When Ba2Gd(CO3)2F3 (Pbcn) (at 600 K) is calculated with DFT-r2SCAN, the frequency below which phonons contribute 50% of κ_L in 100 nm grains is 41 cm^-1 and the frequency below which phonons contribute 90% of κ_L in 100 nm grains is 107 cm^-1.

We ran DFT-r2SCAN on rhombohedral barium hydride nitride (R-3m) and found that its electric field gradient (EFG) V_zz at barium nuclei is 2.14 ×10²¹ V/m², its Ba-site field-gradient asymmetry parameter is 0.00, its Ba quadrupolar coupling magnitude is 12.2 MHz, its highest ν_NQR(Ba) is 6.09 MHz, its electric field gradient (EFG) V_zz at nitrogen nuclei is 0.43 ×10²¹ V/m² and its N-site field-gradient asymmetry parameter is 0.00.

When a silicon-on-nitrogen substitution in triclinic CuC3NH4I (P-1) is calculated with r2SCAN+rVV10 with HSE06 band edges, the number of unpaired electrons in the +1 charge state is 0.00, the number of unpaired electrons in the 0 charge state is 1 and the number of unpaired electrons in the -1 charge state is 0.00.

When cubic intermetallic LiScPtIn (F-43m) is calculated with DFT-r2SCAN, the formation enthalpy is -0.9 eV/atom.

When orthorhombic lithium tantalum oxide LiTa6O15 (Pmc21) is calculated with DFT-r2SCAN, the single-crystal elastic constant C11 is 521 GPa, the single-crystal elastic constant C12 is 37.6 GPa, the single-crystal elastic constant C13 is 45.8 GPa, the single-crystal elastic constant C22 is 305 GPa, the single-crystal elastic constant C23 is 152 GPa and the single-crystal elastic constant C33 is 313 GPa.

When monoclinic BiAuOS (P21) is calculated with DFT-r2SCAN, the incompressibility is 23 GPa.

When Ca8GaAl2 (C2/m) is calculated with DFT-r2SCAN, the plasma frequency is 1.77 eV, the Fermi-surface rms average of v_F is 3.68 ×10⁵ m/s, the product of electrical resistivity ρ and carrier mean free path λ is 61.0 ×10⁻¹⁶ Ω m², the lowest plasma frequency ω_p is 1.17 eV, the Drude plasma energy (maximum over directions) is 2.26 eV and the best-axis ρλ is 38.0 ×10⁻¹⁶ Ω m².

We ran HSE06+D3 on rhombohedral BiSb3Te6 (R-3m) and found that its formation enthalpy is -0.2 eV/atom.

We ran DFT-r2SCAN on tetragonal calcium copper fluoride CaCu2F8 (I422) and found that its in-plane (ab) electron effective mass is 7.6 mₑ and its electron effective mass along the c axis is 2.2 mₑ.

When LaRh3Al2 (P6/mmm) is calculated with DFT-r2SCAN, the cell volume per atom is 17 A^3/atom.

We ran DFT-HSE06 on Ni on In's site in amorphous In2O3 (mean over sites) (remark: this method failed its lab check; a learned potential made the glass) and found that its acceptor ionization energy (0/−) is 1.44 eV and its trap depth E_c − E_t (0/−) is 0.68 eV.

When rhombohedral iron indium silicide Fe6InSi (R-3m) (ferromagnetic) is calculated with PBEsol+SOC, the net magnetic moment μ is 1.4 μ_B/atom.